Calculated properties

| Crystal | Space group | System | Theory | Remark | Result |
|---|---|---|---|---|---|
| As2Se3 | Pnma | (201) surface, ending in Se over As3Se3, from the bulk band edges | r²SCAN+rVV10 | - | surface electron affinity 4.5 eV |
| Hf<sub>5</sub>Si<sub>3</sub> | I4/mcm, no. 140 | - | DFT-r2SCAN | - | volume 18 Å³ per atom |
| AgMnF₆ | No. 2 | - | r²SCAN+U | - | compression modulus 34 GPa |
| C8H12N2O2 | P21/c | - | r²SCAN+rVV10 | - | V<sub>zz</sub>(O) 25.1 ×10²¹ V/m²; asymmetry parameter η of the O EFG tensor 0.62; magnitude of the O quadrupole coupling constant 15.5 MHz; highest O NQR frequency 4.37 MHz; V<sub>zz</sub>(N) 3.63 ×10²¹ V/m²; asymmetry parameter η of the N EFG tensor 0.57 |
| Cd<sub>8</sub>Te<sub>7</sub>Se | F-43m, no. 216 | point defect Te<sub>Cd</sub>, site 16e at 0.62 0.62 0.62, in the growth that favours it most | r²SCAN+rVV10 with HSE06 band edges | further charges may be stable | formation energy at the VBM for charge state +2 0.96 eV; formation energy at the VBM for charge state +1 1.03 eV; formation energy at the VBM for charge state 0 1.31 eV |
| Au<sub>6</sub>ZrHf | Pmm2, no. 25 | - | DFT-r2SCAN | - | magnitude of the Zr quadrupole coupling constant 4.56 MHz; highest Zr NQR frequency 1.37 MHz |
| Y2RuNi | P4/mmm | - | MACE-MPA-0 (machine-learned potential) | - | frequency of the lowest Γ-point optical mode (negative values denote imaginary frequencies) 83.52 cm^-1 |
| C<sub>9</sub>H<sub>14</sub>Br<sub>2</sub>O<sub>2</sub> | P-1, no. 2 | - | r²SCAN+rVV10 | - | compression modulus 11 GPa |
| In3Lu4Ga | P4/mmm | - | DFT-PBEsol | - | reflectance (589 nm) 54.84 %; n(589 nm) 3.068; absorption index k at 589 nm 3.260; n(193 nm) 1.155; absorption index k at 193 nm 2.219 |
| SnO | P4/nmm, no. 129 | Sb hopping between interstitial positions, tetragonal, q = -1 | DFT-HSE06 | - | migration energy barrier E<sub>m</sub> parallel to the (0 0 1) plane 0.68 eV |
| InCdLi<sub>6</sub> | Amm2, no. 38 | - | DFT-r2SCAN | - | number of electrons per f.u. not assigned to any atom 0.02 |
| Fe<sub>4</sub>TaSc | F-43m, no. 216 | - | DFT-r2SCAN | - | ε<sub>1</sub> at 633 nm -1.1; ε″(633 nm) 33 |
| Sn<sub>2</sub>MgO<sub>5</sub> | Cmcm, no. 63 | holes in the valence band | r²SCAN+SOC | - | maximum S²σ/τ at 300 K 21 ×10¹⁰ W/(m K² s); maximum S²σ/τ at 600 K 32 ×10¹⁰ W/(m K² s); maximum S²σ/τ at 900 K 36 ×10¹⁰ W/(m K² s) |
| C<sub>16</sub>H<sub>16</sub>CdN<sub>6</sub>O<sub>8</sub> | P-1, no. 2 | holes in the valence band | r²SCAN+SOC | The holes are so heavy that they may hop rather than move in bands, which the calculation assumes | Seebeck coefficient at 900 K and a carrier concentration of 1e+18 cm⁻³ 857 μV/K; Seebeck coefficient at 900 K and a carrier concentration of 1e+19 cm⁻³ 659 μV/K; Seebeck coefficient at 900 K and a carrier concentration of 1e+20 cm⁻³ 461 μV/K; Seebeck coefficient at 900 K and a carrier concentration of 1e+21 cm⁻³ 265 μV/K |
| W<sub>6</sub>V<sub>5</sub>Ti | Immm, no. 71 | - | DFT-r2SCAN | - | plasma energy 6.34 eV; v<sub>F</sub>,rms 4.86 ×10⁵ m/s; ρ·λ 6.63 ×10⁻¹⁶ Ω m²; plasma frequency along the direction where it is lowest 5.80 eV; maximum Drude plasma frequency 7.26 eV; electrical resistivity times electron mean free path (ρ·λ) for transport along the best axis 5.22 ×10⁻¹⁶ Ω m² |
| Zn<sub>4</sub>P<sub>6</sub>N<sub>12</sub>S | I-43m, no. 217 | - | DFT-r2SCAN | - | VB1–VB2 splitting 0.00 eV |
| Sn<sub>3</sub>PdLa<sub>3</sub>Ge<sub>2</sub> | P-62m, no. 189 | - | DFT-r2SCAN | - | computed bandgap 0.0 eV |
| TlRb<sub>3</sub>Cs<sub>2</sub>F<sub>6</sub> | C2/m, no. 12 | - | DFT-r2SCAN | - | VB1–VB2 splitting 0.86 eV |
| Ag<sub>2</sub>La<sub>7</sub>Te<sub>2</sub> | Imm2, no. 44 | - | DFT-r2SCAN | - | total magnetic moment per atom 0.0 μB/atom |
| amorphous germanium-arsenic-tellurium (30 at.% Ge, 39 at.% As and 31 at.% Te) | - | - | r²SCAN+rVV10 | a learned potential made the glass; this method failed its lab check; its conductivities tend to be low | vibrational thermal conductivity at 100 K in the Allen–Feldman model 0.142 W/(m·K); vibrational thermal conductivity at 150 K in the Allen–Feldman model 0.150 W/(m·K); vibrational thermal conductivity at 200 K in the Allen–Feldman model 0.153 W/(m·K); vibrational thermal conductivity at 250 K in the Allen–Feldman model 0.155 W/(m·K); vibrational thermal conductivity at 400 K in the Allen–Feldman model 0.157 W/(m·K); vibrational thermal conductivity at 500 K in the Allen–Feldman model 0.157 W/(m·K) |
| CaRhO3 | Cmcm | - | DFT-r2SCAN | - | V<sub>zz</sub>(Ca) 0.65 ×10²¹ V/m²; asymmetry parameter η of the Ca EFG tensor 0.63; magnitude of the Ca quadrupole coupling constant 0.639 MHz; highest Ca NQR frequency 0.131 MHz; V<sub>zz</sub>(Rh) -5.34 ×10²¹ V/m²; asymmetry parameter η of the Rh EFG tensor 0.16 |
| InMg<sub>2</sub>CuSe<sub>4</sub> | Cm, no. 8 | - | r²SCAN+rVV10 | - | occupied Se 4p band centre relative to the VBM -3.34 eV |
| In<sub>3</sub>AgP<sub>2</sub>Se<sub>2</sub> | P-4m2, no. 115 | - | SOGGA11-X | - | computed direct gap E<sub>g</sub>,dir 2.755 eV |
| Ge<sub>3</sub>SeTe<sub>2</sub> | P3m1, no. 156 | +1.2% biaxial strain in the (0001) plane | DFT-PBEsol | - | frequency of the lowest Γ-point optical mode (negative values denote imaginary frequencies) 51.58 cm^-1 |
| TiCe<sub>3</sub>Sb<sub>5</sub> | P6<sub>3</sub>/mcm, no. 193 | - | r²SCAN+rVV10 | - | C11 119 GPa; C12 44.9 GPa; C13 33.1 GPa; C33 124 GPa; C44 37.9 GPa |
| Be<sub>2</sub>CdSe<sub>3</sub> | Fdd2, no. 43 | point defect Se<sub>i</sub>, in the growth that favours it most | r²SCAN with HSE06 band edges | - | formation energy at the VBM for charge state +2 1.42 eV; formation energy at the VBM for charge state +1 1.72 eV; formation energy at the VBM for charge state 0 2.30 eV; formation energy at the VBM for charge state -2 7.22 eV |
| Mo<sub>3</sub>N<sub>2</sub> | R-3m, no. 166 | - | DFT-r2SCAN | - | computed bandgap 0.0 eV |
| In<sub>3</sub>Pd<sub>2</sub>Sr<sub>2</sub> | C2/m, no. 12 | - | DFT-r2SCAN | - | CIE 1976 lightness 79; CIELAB a* (+ red, − green) 0.00; b* (CIELAB color) 6; chroma C* 6 |
| CsXeF<sub>7</sub> | P2<sub>1</sub>3, no. 198 | - | DFT-r2SCAN | - | ratio of bulk modulus to shear modulus 2.28; speed of longitudinal sound waves 2.45 km/s; speed of sound (transverse waves) 1.29 km/s; average sound velocity 1.44 km/s; Debye temperature 166 K; minimum lattice thermal conductivity 0.42 W/(m·K) |
| Mg<sub>4</sub>Se<sub>3</sub>S | Pmn2<sub>1</sub>, no. 31 | point defect F<sub>S</sub> | r²SCAN+rVV10 with HSE06 band edges | - | emission bandwidth at 300 K for hole capture by a center of charge 0 0.54 eV |
| Fe<sub>4</sub>Mo | I4/m, no. 87 | - | DFT-PBEsol | without LO-TO splitting | highest phonon wavenumber at q = 0 (without LO–TO splitting) 304 cm^-1 |
| ThCu<sub>2</sub>K<sub>2</sub>Te<sub>4</sub> | C2/m, no. 12 | point defect Vac<sub>Cu</sub>[0], Cu-rich | DFT-r2SCAN | - | formation energy E<sub>f</sub> 0.3 eV |